Computed values

crystal; symmetry; case; theory; result
trigonal CaMgMnF6(10-12) surface; P-31c, No. 163; F-terminated, with F and F beneath; r²SCAN+U; "occupied surface-state level above the bulk VBM 0.41 eV; isotropic part of the surface stress tensor (positive for tension) 0.7 N/m"
monoclinic YScGeO5(11-2) surface; C2/c, No. 15; O-terminated, with O and O beneath; r2SCAN meta-GGA; "occupied surface-state level above the bulk VBM 0.18 eV; isotropic part of the surface stress tensor (positive for tension) -1.1 N/m"
orthorhombic BaLa2Te4(100) surface; Cmcm, No. 63; BaLa2Te4-terminated, with BaLa2Te4 beneath; r²SCAN+rVV10; "occupied surface-state level above the bulk VBM 0.15 eV; isotropic part of the surface stress tensor (positive for tension) 0.3 N/m"
rhombohedral WTeO6(10-10) surface; R-3, No. 148; terminated by 2 O, with WTeO2 beneath; r2SCAN meta-GGA; "occupied surface-state level above the bulk VBM 1.08 eV; isotropic part of the surface stress tensor (positive for tension) -1.9 N/m"
triclinic C13H10CdFNO5(011) surface; P-1, No. 2; O-terminated, with 2 H beneath; r²SCAN+rVV10; "occupied surface-state level above the bulk VBM 0.21 eV; isotropic part of the surface stress tensor (positive for tension) 0.1 N/m"
BaSrNb4O12; P4/mmm; (001) surface, ending in half a plane of BaO2 over Nb2O4; r2SCAN meta-GGA; "occupied surface-state level above the bulk VBM 0.21 eV; isotropic part of the surface stress tensor (positive for tension) 1.5 N/m"
orthorhombic Al5O6(BO3); Cmc2_1, No. 36; (110) facet, terminated by O (out of AlO2), with AlO (out of AlO2) and Al beneath; r2SCAN meta-GGA; "occupied surface-state level above the bulk VBM 1.74 eV; E_CBM − ESS (lowest unoccupied surface state) 0.59 eV; isotropic part of the surface stress tensor (positive for tension) 0.2 N/m"
monoclinic CaS3O10(010) surface; P2_1/c, No. 14; terminated by O (out of SO), with O, O, S (out of SO) and SO beneath; r2SCAN meta-GGA; "occupied surface-state level above the bulk VBM 0.39 eV; isotropic part of the surface stress tensor (positive for tension) 0.4 N/m"
orthorhombic SrLa3MgAlO8(110) surface; Amm2, No. 38; SrLa3MgAlO8-terminated, with SrLa3MgAlO8 beneath; r2SCAN meta-GGA; "occupied surface-state level above the bulk VBM 0.12 eV; isotropic part of the surface stress tensor (positive for tension) 0.6 N/m"
hexagonal LaInO3(10-10) surface; P6_3/mmc, No. 194; InO2-terminated, with La2O2 beneath; r2SCAN meta-GGA; "occupied surface-state level above the bulk VBM 0.34 eV; isotropic part of the surface stress tensor (positive for tension) 1.1 N/m"
Rh2O3(II)-type In2O3(100) surface; -; O-terminated, with In beneath; r2SCAN meta-GGA; "occupied surface-state level above the bulk VBM 0.36 eV; isotropic part of the surface stress tensor (positive for tension) -0.3 N/m"
tetragonal GaRuSbO6(110) surface; P4_2nm, No. 102; terminated by 3 O, with Ga2Ru2Sb2O6 beneath; r2SCAN meta-GGA; "occupied surface-state level above the bulk VBM 0.45 eV; E_CBM − ESS (lowest unoccupied surface state) 0.16 eV; isotropic part of the surface stress tensor (positive for tension) 1.3 N/m"
orthorhombic Li4PbO4(111) surface; Cmcm, No. 63; O-terminated, with 3 Li beneath; r2SCAN meta-GGA; "occupied surface-state level above the bulk VBM 0.25 eV; isotropic part of the surface stress tensor (positive for tension) -0.5 N/m"
monoclinic AlRuO4(010) surface; P2_1/c, No. 14; terminated by 2 O, with AlRu beneath; r2SCAN meta-GGA; "occupied surface-state level above the bulk VBM 0.14 eV; isotropic part of the surface stress tensor (positive for tension) 0.8 N/m"
trigonal SrGeTeO6(0001) surface; P312, No. 149; terminated by half a layer of Sr, with 3 O beneath; r2SCAN meta-GGA; "occupied surface-state level above the bulk VBM 0.29 eV; isotropic part of the surface stress tensor (positive for tension) -1.1 N/m"
cubic ScCrF6(100) surface; Fm-3m, No. 225; F-terminated, with ScCrF4 beneath; r²SCAN+U; "occupied surface-state level above the bulk VBM 0.92 eV; isotropic part of the surface stress tensor (positive for tension) 0.6 N/m"
tetragonal HfGeO4(110) surface; I4_1/a, No. 88; O-terminated, with O and HfGe beneath; r2SCAN meta-GGA; "occupied surface-state level above the bulk VBM 1.15 eV; isotropic part of the surface stress tensor (positive for tension) -0.4 N/m"
monoclinic SrSiN2(110) surface; P2_1/c, No. 14; N-terminated, with Si, N and Sr beneath; r2SCAN meta-GGA; "occupied surface-state level above the bulk VBM 0.16 eV; E_CBM − ESS (lowest unoccupied surface state) 0.89 eV; isotropic part of the surface stress tensor (positive for tension) 0.3 N/m"
10H-ZnS; P63mc; (10-10) surface, ending in Zn3S3 over Zn4S4; r2SCAN meta-GGA; "occupied surface-state level above the bulk VBM 1.77 eV; isotropic part of the surface stress tensor (positive for tension) -0.1 N/m"
KBH4; P42/nmc; (100) surface, ending in H over KBH2; r2SCAN meta-GGA; "occupied surface-state level above the bulk VBM 0.38 eV; isotropic part of the surface stress tensor (positive for tension) 0.1 N/m"
monoclinic C16H16I2O14Zn2(10-1) surface; C2, No. 5; terminated by O (out of HO), with O (out of HO), 2 H, C (out of COI), OI (out of COI), H (out of HO), H (out of HO) and CH beneath; r²SCAN+rVV10; "occupied surface-state level above the bulk VBM 0.53 eV; isotropic part of the surface stress tensor (positive for tension) -0.3 N/m"
monoclinic Ag3F8(10-1) surface; P2_1/c, No. 14; terminated by half a layer of Ag, with AgF3 beneath; r2SCAN meta-GGA; "occupied surface-state level above the bulk VBM 0.26 eV; E_CBM − ESS (lowest unoccupied surface state) 0.15 eV; isotropic part of the surface stress tensor (positive for tension) -0.2 N/m"
monoclinic SrTaF7(001) surface; P2_1/m, No. 11; terminated by half a layer of F, with half a layer of F and TaF2 beneath; r2SCAN meta-GGA; "occupied surface-state level above the bulk VBM 0.63 eV; isotropic part of the surface stress tensor (positive for tension) 1.1 N/m"